DFT results

When the (10-10) surface of MoN2 (P63/mmc) (ending in Mo over 4 N) is calculated with r2SCAN, the outward relaxation of surface Mo atoms relative to the slab center is -0.12 Å.
When Cu₃Pd₈ (No. 12) is calculated with r2SCAN, the mean Pd Bader volume is 15.2 Å^3 and the mean Cu Bader volume is 11.2 Å^3.
We ran r2SCAN on Pd9ZnBi2 (P4/mmm) and found that its mean atoms-in-molecules (AIM) charge on Pd is -0.22 e, its mean atoms-in-molecules (AIM) charge on Zn is 0.54 e and its mean atoms-in-molecules (AIM) charge on Bi is 0.73 e.
We ran r2SCAN+rVV10 shifted to the HSE06 gap on NiNbCs₂S₄ (No. 70) and found that its index of refraction for a-polarized light (589 nm) is 2.39, its refractive index n_b at 589 nm is 2.09 and its RI at 589 nm (along c) is 2.04.